We ran DFT-r2SCAN on Y$_{8}$GaGe$_{5}$ (space group I-4) and found that its cell volume (Z = 2) is 695.2 Å³.
We ran r²SCAN+rVV10 on CsAgBaCl$_{4}$ (space group P2$_{1}$/m) and found that its cell volume V is 440.2 Å³ and its number of atoms in the cell is 14.
When Zr$_{4}$CN$_{3}$ (space group Pm-3m) is calculated with DFT-r2SCAN, the volume of the conventional unit cell is 98.40 Å³ and the number of formula units Z is 1.
When α-NO$_{2}$ is calculated with r²SCAN+D3(BJ)-ATM, the conventional cell volume is 459.0 Å³ and the number of formula units Z is 12.
When Cd$_{2}$SeTe (space group Ima2) is calculated with DFT-PBEsol, the unit-cell volume is 997.0 Å³ and the number of formula units Z is 8.
When AlBP2 (space group P3m1) is calculated with DFT-PBEsol, the volume of the conventional unit cell is 63.26 Å³ and the number of atoms in the cell is 4.
We ran DFT-PBEsol on Zr$_{5}$Al (space group Cmmm) and found that its cell volume V is 252.3 Å³ and its number of formula units Z is 2.
We ran PET-MAD-S 1.6 (machine-learned potential) on In$_{3}$S$_{4}$ (space group Cmmm) and found that its cell volume V is 317.5 Å³, its number of atoms in the cell is 14 and its volume per atom is 22.68 Å³.
When LiHIBr (space group Cm) is calculated with DFT-r2SCAN, the conventional cell volume is 217.5 Å³ and the number of formula units Z is 2.
When Cu8Ag (space group I4/mmm) is calculated with DFT-r2SCAN, the unit-cell volume (18 atoms) is 218.2 Å³.
When diamond cubic Si is calculated with DFT-r2SCAN, the volume of the unit cell is 161.0 Å³, the number of atoms in the cell is 8 and the volume per atom is 20.12 Å³.
When CdSnAsP (space group I212121) is calculated with DFT-r2SCAN, the cell volume V (16 atoms) is 430.4 Å³.
We ran DFT-PBEsol on MoPd$_{4}$ (space group I4/m) and found that its unit cell volume (10 atoms) is 145.1 Å³ and its volume per atom is 14.51 Å³.
When RbNaClI (space group P4mm) is calculated with PET-OMat-S (machine-learned potential), the cell volume (4 atoms) is 158.0 Å³ and the volume per atom is 39.49 Å³.
When In3AlAs4 (space group P3m1) is calculated with DFT-r2SCAN, the cell volume V is 216.1 Å³ and the number of formula units Z is 1.
We ran PET-MAD-S 1.6 (machine-learned potential) on wurtsalt ZnZrN$_{2}$ and found that its unit cell volume (Z = 1) is 48.94 Å³ and its volume per atom is 12.24 Å³.
We ran DFT-r2SCAN on Be$_{2}$BPN$_{4}$ (space group C222$_{1}$) and found that its cell volume (Z = 4) is 240.3 Å³ and its volume per atom is 7.510 Å³.
We ran GFN1-xTB (tight binding) on B$_{7}$N$_{5}$As$_{2}$ (space group I-4m2) and found that its unit cell volume is 220.8 Å³ and its number of atoms in the cell is 28.
When Zn$_{2}$C (space group Pnnm) is calculated with DFT-PBEsol, the unit cell volume (Z = 2) is 73.18 Å³.
We ran DFT-r2SCAN on NpRu6Al5 (space group C2/m) and found that its cell volume (Z = 2) is 340.1 Å³.
We ran DFT-r2SCAN on YNi (space group Cmcm) and found that its volume of the unit cell is 160.8 Å³ and its number of atoms in the cell is 8.
We ran DFT-HSE06 on CsBaAs (space group P-62m) and found that its unit cell volume (Z = 3) is 359.1 Å³.
We ran DFT-r2SCAN on Mg$_{2}$In$_{4}$SeS$_{7}$ (space group Cm) and found that its unit cell volume is 634.5 Å³ and its number of formula units Z is 2.
When Bi2Sb2Se3Te3 (space group Pm) is calculated with SG4, the volume of the conventional unit cell is 284.4 Å³, the number of atoms in the cell is 10 and the volume per atom is 28.44 Å³.
When Sr4Pd3Zn (space group Pmm2) is calculated with r²SCAN+rVV10, the volume of the unit cell is 222.0 Å³ and the number of formula units Z is 1.
We ran SevenNet-l3i5 (machine-learned potential) on RhPt (space group R-3m) and found that its cell volume (hexagonal axes) is 89.97 Å³ and its number of formula units Z is 3.
When Fe$_{3}$Sn (space group P6$_{3}$/mmc) is calculated with DFT-PBEsol, the volume of the conventional unit cell is 105.4 Å³, the number of atoms in the cell is 8 and the volume per atom is 13.18 Å³.
We ran DFT-r2SCAN on Y$_{2}$CoNi$_{3}$Si$_{3}$Ge (space group P-4m2) and found that its volume of the unit cell is 149.2 Å³ and its number of formula units Z is 1.
When Pt2Ge (space group Pnma) is calculated with DFT-r2SCAN, the unit cell volume (12 atoms) is 187.9 Å³ and the volume per atom is 15.66 Å³.
We ran TM on HgInPb (space group C2/m) and found that its cell volume is 325.7 Å³, its number of formula units Z is 4 and its volume per atom is 27.14 Å³.
We ran r²SCAN+rVV10 on K$_{3}$Y$_{2}$Sc$_{4}$Ni$_{4}$Bi$_{5}$Se$_{2}$ (space group R3m) and found that its volume of the unit cell (hexagonal axes, Z = 3) is 1657 Å³.
We ran MACE-MPA-0 (machine-learned potential) on In$_{2}$Al$_{2}$AsSb$_{3}$ (space group P3m1) and found that its unit cell volume is 250.5 Å³, its number of atoms in the cell is 8 and its volume per atom is 31.31 Å³.